Mg₃Y₃Zn₂Al (P6̄2m) was studied in DFT (PBEsol), where its unit cell volume (Z = 1) equals 202.0 Å³.
CsNaMgSe2 (I-4m2) was studied in hybrid DFT (HSE06), where its unit cell volume equals 309.2 Å³ and its number of atoms in the cell equals 10.
Within r2SCAN+rVV10, Na₂MgGeTe₄ (I4̄2m) is found to have a unit cell volume (Z = 2) of 566.2 Å³ and a volume per atom of 35.39 Å³.
Within HSE06+D3(BJ), 1T-HfSe2 (P-3m1) is found to have a unit cell volume of 70.21 Å³ and a number of formula units Z of 1.
Within DFT (r2SCAN), SiO₂ (P4̄m2) is found to have a unit cell volume (Z = 5) of 306.6 Å³.
Within rVV10, C₈H₆Te₂ (P2₁/c) is found to have a unit cell volume (32 atoms) of 427.2 Å³.
zabuyelite (Li2CO3) (C2/c) was studied in DFT (r2SCAN), where its unit cell volume equals 231.1 Å³, its number of formula units Z equals 4 and its volume per atom equals 9.630 Å³.
Within DFT (r2SCAN), grossular garnet Ca₃Al₂Si₃O₁₂ is found to have a unit cell volume of 1659 Å³ and a number of formula units Z of 8.
Within r2SCAN+rVV10, Pb₃MgBr₈ (R3̄m) is found to have a unit cell volume (hexagonal axes) of 1205 Å³, a number of atoms in the cell of 36 and a volume per atom of 33.46 Å³.
ScHfN₂ (P4/mmm) was studied in PET-OMat-S (machine-learned potential), where its unit cell volume (4 atoms) equals 46.13 Å³.
Within DFT (r2SCAN), Ba₂PtGe₃ (Fmmm) is found to have a unit cell volume of 1305 Å³, a number of formula units Z of 8 and a volume per atom of 27.18 Å³.
Within DFT (PBEsol), Sr₂PbHfO₆ (Fm3̄m) is found to have a unit cell volume of 574.6 Å³ and a number of atoms in the cell of 40.
Within PET-MAD-S 1.6+D3(BJ) (machine-learned potential), NaSnP (P6₃mc) is found to have a unit cell volume of 147.6 Å³, a number of atoms in the cell of 6 and a volume per atom of 24.61 Å³.
KSr5TaO8 (Immm) was studied in DFT (r2SCAN), where its unit cell volume equals 510.0 Å³ and its number of atoms in the cell equals 30.
Within r2SCAN+rVV10, CoAgNi4Ga2 (I4/mmm) is found to have a unit cell volume of 192.4 Å³ and a number of atoms in the cell of 16.
Within r2SCAN+D3(BJ), PbSnO₂ (P4mm) is found to have a unit cell volume of 72.95 Å³, a number of atoms in the cell of 4 and a volume per atom of 18.24 Å³.
Within MACE-MPA-0+D3(BJ) (machine-learned potential), LaCuOS (P4/nmm) is found to have a unit cell volume of 130.3 Å³ and a number of atoms in the cell of 8.
Li₂CuMn₃O₈ (R3̄m) was studied in PET-OMat-S (machine-learned potential), where its unit cell volume (hexagonal axes) equals 431.1 Å³ and its number of atoms in the cell equals 42.
Within DFT (PBEsol), GaCoF₆ (R3̄) is found to have a unit cell volume (hexagonal axes) of 284.2 Å³, a number of formula units Z of 3 and a volume per atom of 11.84 Å³.
FeSi (Pm-3m) was studied in HSE12s, where its unit cell volume (2 atoms) equals 19.59 Å³ and its volume per atom equals 9.797 Å³.
Na₄TeBr₂ (Cmmm) was studied in DFT (r2SCAN), where its unit cell volume equals 500.1 Å³ and its number of atoms in the cell equals 14.
Within DFT (r2SCAN), AuInHfF6 (P-42m) is found to have a unit cell volume of 659.9 Å³ and a number of formula units Z of 4.
Within DFT (r2SCAN), CaFe₂O₄ (P2/m) is found to have a unit cell volume (Z = 1) of 84.56 Å³ and a volume per atom of 12.08 Å³.
Mo3B4 (Immm) was studied in DFT (PBEsol), where its unit cell volume equals 132.8 Å³, its number of atoms in the cell equals 14 and its volume per atom equals 9.487 Å³.